{"formula": "Tm₄Ni₂C₅ (thulium nickel carbide)", "sg": "Pmm2", "xc": "PBEsol+DMFT at 600 K with a fixed double counting", "remark": "4f levels left out", "share of the density of states projected onto magnetic ions at the poorer gap edge in dynamical mean-field theory (0 if there is no gap or a wide band sets it) [%]": 0.00, "electronic heat capacity coefficient by DMFT [mJ/(mol K²)]": 6.2}